Computed values

When RhScB4 (Cmmm) is calculated with r2SCAN, the CIE L* is 73, the color coordinate a* is -1, the CIELAB b* (+ yellow, − blue) is -4 and the chroma C* is 4.